First-principles data

Q: What does r2SCAN+rVV10 give for the tetragonal Ni3P(110)/trigonal TiSe2(0001) interface?
A: The work of separation is 1.06 J/m2, the shortest film–substrate distance is 2.31 Å and the contact potential difference (CPD) is -0.63 eV.

Q: What does r2SCAN+rVV10 give for the cubic LaRh2(110)/orthorhombic ZrGeTe4(010) interface (remark: this method failed a lab check: work of separation)?
A: The work of separation is 1.68 J/m2.

Task: estimate the r2SCAN+rVV10 result for the tetragonal RuIn3(101)/tetragonal SnO2(110) interface.
Answer: work of separation 1.51 J/m2, shortest film–substrate distance 2.20 Å and interface dipole potential step ΔV -1.93 eV

Q: What does r2SCAN+rVV10 give for R-3m Bi(01-12) on Fm-3m VN(100)?
A: The work of separation is 0.74 J/m2, the shortest film–substrate distance is 3.16 Å and the contact potential difference (CPD) is 0.32 eV.

Q: What does r2SCAN+rVV10 give for the tetragonal Ta4N5(001)/rock-salt MgO(100) interface (remark: this method failed a lab check: work of separation)?
A: The work of separation is 2.58 J/m2.

Q: What does r2SCAN+rVV10 give for Cmcm ScGe2(001) on Fddd TiSi2(111)?
A: The work of separation is 1.79 J/m2, the shortest film–substrate distance is 2.34 Å and the contact potential difference (CPD) is -0.350 eV.

Task: estimate the r2SCAN+rVV10 result for TiN(001) on CaF2(110) (fluorite structure) (remark: this method failed a lab check: a work of adhesion's change between two substrates).
Answer: work of separation 0.840 J/m2, metal–substrate work of adhesion W_a (not exceeding 2σ_metal) 0.843 J/m2 and contact angle 122 deg

Q: What does r2SCAN+rVV10 give for the tetragonal SnO2(100)/cubic La2O3(110) interface?
A: The work of separation is 0.82 J/m2, the shortest film–substrate distance is 1.95 Å and the interface dipole potential step ΔV is 1.94 eV.

Q: What does r2SCAN+rVV10 give for the α-SnWO4(110)/rhombohedral MgCN2(01-12) interface?
A: The work of separation is 0.508 J/m2, the shortest film–substrate distance is 2.05 Å and the interface dipole potential step ΔV is -0.0155 eV.

Task: estimate the r2SCAN+rVV10 result for the cubic LaCd(110)/orthorhombic ScAlN2(110) [wurtzite (10-10)] interface (remark: this method failed a lab check: work of separation).
Answer: work of separation 1.79 J/m2

Task: estimate the r2SCAN+rVV10 result for the anti-ThCr2Si2-type La2BiO2(103)/xenotime TbPO4(110) interface (remark: this method failed a lab check: work of separation).
Answer: work of separation 0.77 J/m2

Task: estimate the r2SCAN+rVV10 result for the cubic ZrO2(111)/monoclinic Te2O5(10-1) interface.
Answer: work of separation 1.27 J/m2, shortest film–substrate distance 1.90 Å and interface dipole potential step ΔV -0.56 eV

Task: estimate the r2SCAN+rVV10 result for Fm-3m Ag(111) on P-3m1 Sm2O2S(01-11), fit 2 (remark: this method failed a lab check: work of separation).
Answer: work of separation 0.813 J/m2

Q: What does r2SCAN+rVV10 give for a film of Ag(001) on rhombohedral perovskite-type LaAlO3(11−20) (remark: this method failed a lab check: a work of adhesion's change between two substrates)?
A: The work of separation is 0.86 J/m2, the metal–substrate work of adhesion W_a (not exceeding 2σ_metal) is 0.86 J/m2 and the contact angle is 110 deg.

Q: What does r2SCAN+rVV10 give for Au(111) on C(0001) (graphite structure) (remark: this method failed its lab check)?
A: The work of separation is 0.52 J/m2, the metal–substrate work of adhesion W_a (not exceeding 2σ_metal) is 0.52 J/m2 and the contact angle is 125 deg.
As measured, Au on C (diamond) has a work of adhesion of 0.12 J/m² (liquid metal, contact angle).

Q: What does r2SCAN+rVV10 give for Tl(0001) on Mo-ended Mo3Si(001) (A15 structure)?
A: The work of separation is 2.03 J/m2, the metal–substrate work of adhesion W_a (not exceeding 2σ_metal) is 0.94 J/m2, the contact angle is 0 deg and the interface distance d_int is 1.84 Å.

Task: estimate the r2SCAN+rVV10 result for the C15 LuIr2(111)/fcc Au(111) interface.
Answer: work of separation 3.29 J/m2, shortest film–substrate distance 2.76 Å and contact potential difference (CPD) -1.43 eV

Q: What does r2SCAN+rVV10 give for the cubic CdTe(100)/cubic BaSe(100) interface?
A: The work of separation is 0.564 J/m2, the shortest film–substrate distance is 2.71 Å and the interface dipole potential step ΔV is 1.41 eV.

Task: estimate the r2SCAN+rVV10 result for the orthorhombic ZnGeN2(010)/orthorhombic BaCO3(101) interface.
Answer: work of separation 0.79 J/m2, shortest film–substrate distance 1.95 Å and interface dipole potential step ΔV 2.19 eV

Q: What does r2SCAN+rVV10 give for the cubic Pd3Sn(111)/tetragonal Ba3SiO5(110) interface (remark: this method failed a lab check: work of separation)?
A: The work of separation is 1.09 J/m2.

Task: estimate the r2SCAN+rVV10 result for the hexagonal Zr5Ge3(10-10)/trigonal Cs2PtC2(10-10) interface (remark: this method failed a lab check: work of separation).
Answer: work of separation 0.37 J/m2

Task: estimate the r2SCAN+rVV10 result for the CsCl-type TmTl(110)/trigonal SrZn2As2(0001) interface (remark: this method failed a lab check: work of separation).
Answer: work of separation 1.59 J/m2

Task: estimate the r2SCAN+rVV10 result for the cubic ZrRh3(110)/cubic LaAlO3(110) interface (remark: this method failed a lab check: work of separation).
Answer: work of separation 2.16 J/m2

Q: What does r2SCAN+rVV10 give for the hexagonal InGaO3(11-20)/orthorhombic Zn2SnO4(001) [spinel (100)] interface?
A: The work of separation is 1.86 J/m2, the shortest film–substrate distance is 2.01 Å and the interface dipole potential step ΔV is -0.330 eV.